Computed values

[r2SCAN meta-GGA] GaLiSi2O6 in P21/c, no. 14: number of 2p electrons per oxygen atom in filled states = 5.1, occupied O 2p band centre relative to the VBM = -2.52 eV
[r2SCAN meta-GGA] Co12CrV3 in P4/mmm, no. 123: number of 3d electrons per vanadium atom in filled states = 3.9, vanadium 3d band centre (filled states only, Fermi level at zero) = -2.85 eV, number of 3d electrons per chromium atom in filled states = 5.0, chromium 3d band centre (filled states only, Fermi level at zero) = -2.95 eV, number of 3d electrons per cobalt atom in filled states = 7.8, cobalt 3d band centre (filled states only, Fermi level at zero) = -2.46 eV
[r2SCAN+rVV10] Zn5Rb2Sb4 in Cmcm, no. 63: number of 4p electrons per rubidium atom in filled states = 6.0, rubidium 4p band centre (filled states only, Fermi level at zero) = -12.25 eV, number of 3d electrons per zinc atom in filled states = 10, zinc 3d band centre (filled states only, Fermi level at zero) = -7.57 eV, number of 5s electrons per antimony atom in filled states = 1.8, antimony 5s band centre (filled states only, Fermi level at zero) = -9.42 eV
[r2SCAN+rVV10] C15H18BrNO3 in P21, no. 4: number of 2p electrons per carbon atom in filled states = 2.9, occupied C 2p band centre relative to the VBM = -4.29 eV, number of 1s electrons per hydrogen atom in filled states = 0.7, occupied H 1s band centre relative to the VBM = -4.78 eV, number of 2p electrons per oxygen atom in filled states = 4.5, occupied O 2p band centre relative to the VBM = -3.76 eV
[r2SCAN meta-GGA] Rh6Al2B in Fm-3m: number of 4d electrons per rhodium atom in filled states = 8.2, rhodium 4d band centre (filled states only, Fermi level at zero) = -2.80 eV, number of 3p electrons per aluminum atom in filled states = 2.0, aluminum 3p band centre (filled states only, Fermi level at zero) = -3.73 eV, number of 2p electrons per boron atom in filled states = 2.3, boron 2p band centre (filled states only, Fermi level at zero) = -5.23 eV
[r2SCAN meta-GGA] Mo6SmSe8 in R-3, no. 148: number of 5d electrons per samarium atom in filled states = 1.8, number of 4d electrons per molybdenum atom in filled states = 5.2, molybdenum 4d band centre (filled states only, Fermi level at zero) = -2.46 eV, number of 4p electrons per selenium atom in filled states = 4.4, selenium 4p band centre (filled states only, Fermi level at zero) = -3.56 eV
[r2SCAN meta-GGA] Y2PtGe6 in Cmce: number of 4p electrons per germanium atom in filled states = 2.8, germanium 4p band centre (filled states only, Fermi level at zero) = -3.67 eV
[r2SCAN meta-GGA] Na10O3Cl4 in I4/mmm: number of 2p electrons per oxygen atom in filled states = 5.4, occupied O 2p band centre relative to the VBM = -0.28 eV, number of 3p electrons per chlorine atom in filled states = 5.7, occupied Cl 3p band centre relative to the VBM = -3.43 eV
[r2SCAN meta-GGA] La2Pt6Sn in C2/m: number of 5s electrons per tin atom in filled states = 1.3, tin 5s band centre (filled states only, Fermi level at zero) = -8.70 eV, number of 5p electrons per tin atom in filled states = 2.6, tin 5p band centre (filled states only, Fermi level at zero) = -4.11 eV
[r2SCAN+rVV10] Bi2In2K3 in Immm, no. 71: number of 3p electrons per potassium atom in filled states = 6.0, potassium 3p band centre (filled states only, Fermi level at zero) = -15.23 eV, number of 5s electrons per indium atom in filled states = 1.2, indium 5s band centre (filled states only, Fermi level at zero) = -5.78 eV, number of 5p electrons per indium atom in filled states = 2.1, number of 6s electrons per bismuth atom in filled states = 1.7
[r2SCAN meta-GGA] Zn5ScLa6 in Cmmm, no. 65: number of 5d electrons per lanthanum atom in filled states = 2.7, lanthanum 5d band centre (filled states only, Fermi level at zero) = -1.48 eV, number of 4f electrons per lanthanum atom in filled states = 0.1, lanthanum 4f band centre (filled states only, Fermi level at zero) = -0.89 eV, number of 3d electrons per scandium atom in filled states = 1.6, scandium 3d band centre (filled states only, Fermi level at zero) = -0.91 eV
[r2SCAN+rVV10] Rb2S2 in P-62m, no. 189: number of 4p electrons per rubidium atom in filled states = 6.0, occupied Rb 4p band centre relative to the VBM = -10.80 eV, number of 3p electrons per sulfur atom in filled states = 4.8, occupied S 3p band centre relative to the VBM = -1.95 eV
[r2SCAN meta-GGA] Ga2Nb3TaC2 in P3m1, no. 156: number of 4p electrons per gallium atom in filled states = 2.1, gallium 4p band centre (filled states only, Fermi level at zero) = -3.13 eV, number of 2p electrons per carbon atom in filled states = 3.2, carbon 2p band centre (filled states only, Fermi level at zero) = -4.92 eV
[r2SCAN meta-GGA] Ru2Sm3Ge4 in C2/m, no. 12: number of 4p electrons per germanium atom in filled states = 2.8, germanium 4p band centre (filled states only, Fermi level at zero) = -2.91 eV
[r2SCAN meta-GGA] Ni5Si3 in Cmmm, no. 65: number of 3d electrons per nickel atom in filled states = 8.9, nickel 3d band centre (filled states only, Fermi level at zero) = -2.62 eV, number of 3p electrons per silicon atom in filled states = 3.0, silicon 3p band centre (filled states only, Fermi level at zero) = -5.39 eV
[r2SCAN meta-GGA] Rh2CoSc5 in Pbam, no. 55: number of 3d electrons per scandium atom in filled states = 1.9, scandium 3d band centre (filled states only, Fermi level at zero) = -1.84 eV, number of 3d electrons per cobalt atom in filled states = 7.9, cobalt 3d band centre (filled states only, Fermi level at zero) = -1.90 eV, number of 4d electrons per rhodium atom in filled states = 8.4, rhodium 4d band centre (filled states only, Fermi level at zero) = -2.70 eV
[r2SCAN meta-GGA] LaRh3In2 in P6/mmm: number of 5d electrons per lanthanum atom in filled states = 2.0, lanthanum 5d band centre (filled states only, Fermi level at zero) = -2.82 eV, number of 4f electrons per lanthanum atom in filled states = 0.3, lanthanum 4f band centre (filled states only, Fermi level at zero) = -1.84 eV, number of 4d electrons per rhodium atom in filled states = 8.4, rhodium 4d band centre (filled states only, Fermi level at zero) = -2.23 eV
[r2SCAN meta-GGA] NaAcBe2H8 in P-3: number of 6d electrons per actinium atom in filled states = 1.6, occupied Ac 6d band centre relative to the VBM = -1.86 eV, number of 5f electrons per actinium atom in filled states = 0.5, occupied Ac 5f band centre relative to the VBM = -0.80 eV, number of 1s electrons per hydrogen atom in filled states = 1.1, occupied H 1s band centre relative to the VBM = -1.49 eV
[r2SCAN meta-GGA] Co2Sc3Ge3 in Cmcm, no. 63: number of 3d electrons per scandium atom in filled states = 1.9, scandium 3d band centre (filled states only, Fermi level at zero) = -2.04 eV, number of 3d electrons per cobalt atom in filled states = 7.9, cobalt 3d band centre (filled states only, Fermi level at zero) = -1.99 eV, number of 4s electrons per germanium atom in filled states = 1.4, germanium 4s band centre (filled states only, Fermi level at zero) = -9.17 eV
[r2SCAN meta-GGA] Co10FeMn4Si5 in R-3m, no. 166: number of 3d electrons per manganese atom in filled states = 5.8, manganese 3d band centre (filled states only, Fermi level at zero) = -2.55 eV, number of 3d electrons per iron atom in filled states = 6.6, iron 3d band centre (filled states only, Fermi level at zero) = -3.64 eV, number of 3d electrons per cobalt atom in filled states = 8.0, cobalt 3d band centre (filled states only, Fermi level at zero) = -2.33 eV
[r2SCAN+U] PuMnCsF6 in P312, no. 149: number of 5f electrons per plutonium atom in filled states = 5.2, occupied Pu 5f band centre relative to the VBM = -0.46 eV, number of 2p electrons per fluorine atom in filled states = 5.6, occupied F 2p band centre relative to the VBM = -5.20 eV
[r2SCAN meta-GGA] Sn2La4Si in C2/m, no. 12: number of 5d electrons per lanthanum atom in filled states = 2.1, lanthanum 5d band centre (filled states only, Fermi level at zero) = -1.64 eV, number of 4f electrons per lanthanum atom in filled states = 0.1, lanthanum 4f band centre (filled states only, Fermi level at zero) = -1.18 eV, number of 5s electrons per tin atom in filled states = 1.4, tin 5s band centre (filled states only, Fermi level at zero) = -7.01 eV
[r2SCAN meta-GGA] Bi2Pd8Mn in Immm, no. 71: number of 6p electrons per bismuth atom in filled states = 3.1, bismuth 6p band centre (filled states only, Fermi level at zero) = -4.00 eV
[r2SCAN+rVV10] Y2N in R-3m, no. 166: number of 4d electrons per yttrium atom in filled states = 1.8, yttrium 4d band centre (filled states only, Fermi level at zero) = -2.07 eV, number of 2p electrons per nitrogen atom in filled states = 4.1, nitrogen 2p band centre (filled states only, Fermi level at zero) = -3.86 eV